Within r2SCAN, orthorhombic Ti2Ge3 (Cmce, #64) is found to have a cell volume V of 671.2 Å³ and a number of formula units Z of 8.